Cd₃ZnS₄ (R3m)
functional: Stillinger-Weber (force field)
volume of the unit cell (hexagonal axes): 562.3 Å³
number of atoms in the cell: 24
volume per atom: 23.43 Å³

RbBa₃Sr₄Ir₄Ta₄O₂₄ (P4̄3m)
functional: r2SCAN
unit cell volume (40 atoms): 518.0 Å³

AlOF (P2₁/c)
functional: HSE06+D3
unit cell volume: 125.3 Å³
number of atoms in the cell: 12

HfTi₂C (C2/m)
functional: r2SCAN
unit cell volume (16 atoms): 253.0 Å³

RbBa₂Bi₅ (Cmc2₁)
functional: r²SCAN+rVV10
unit cell volume (Z = 4): 1274 Å³

SrCu₉Zn₂ (I4₁/amd)
functional: r2SCAN
conventional cell volume: 673.0 Å³
number of formula units Z: 4
volume per atom: 14.02 Å³

TiGe (F4̄3m)
functional: PBEsol
volume of the unit cell: 191.2 Å³
number of formula units Z: 4

SiH₄ (I4̄3m)
functional: rev-vdW-DF2
remark: doubtful: two programs disagree under rev-vdW-DF2
unit cell volume (10 atoms): 136.9 Å³

Li₂Pd₂Be (Immm)
functional: r2SCAN
cell volume (Z = 2): 142.2 Å³
volume per atom: 14.22 Å³

AgCuIn₁₀S₁₆ (P4̄m2)
functional: HSE06
volume of the conventional unit cell: 630.3 Å³
number of atoms in the cell: 28

Ag3TaSSe3 (R3m)
functional: HSE06
conventional cell volume (hexagonal axes, Z = 3): 735.2 Å³

Ca₃SnV₁₂O₃₂ (P1)
functional: HSE06
unit cell volume: 659.5 Å³
number of formula units Z: 1

Zn₄SnSiO₈ (P3m1)
functional: optPBE-vdW
cell volume V: 168.7 Å³
number of formula units Z: 1

ZnAs2 (P-3m1)
functional: LDA
cell volume V (Z = 1): 54.10 Å³

NaLaSn₂O₆ (Amm2)
functional: PBEsol
unit cell volume: 264.4 Å³
number of atoms in the cell: 20

Ir₃ZnB₂ (Pmmm)
functional: r2SCAN
unit cell volume (6 atoms): 71.04 Å³
volume per atom: 11.84 Å³

MgLaPt (P4/nmm)
functional: MACE-MPA-0 (machine-learned potential)
volume of the conventional unit cell: 141.9 Å³
number of formula units Z: 2
volume per atom: 23.65 Å³

NiAs-type NbS
functional: PBEsol
cell volume (4 atoms): 60.47 Å³

In₅GaAs₂Bi₄ (C2)
functional: HSE06
cell volume V: 807.9 Å³
number of atoms in the cell: 24

VSbF₈ (P2₁/c)
functional: r²SCAN+rVV10
conventional cell volume (40 atoms): 550.8 Å³

WTiCrC3 (P3m1)
functional: r2SCAN
conventional cell volume (Z = 1): 58.99 Å³

Rh5Pt (P4/mmm)
functional: PET-OMAD-S (machine-learned potential)
conventional cell volume (6 atoms): 82.37 Å³
volume per atom: 13.73 Å³

Mg₂Ga₂O₃ (P2/m)
functional: r2SCAN
volume of the unit cell (Z = 10): 797.3 Å³

TiP₂O₇ (Pa3̄)
functional: r2SCAN
unit cell volume (40 atoms): 539.6 Å³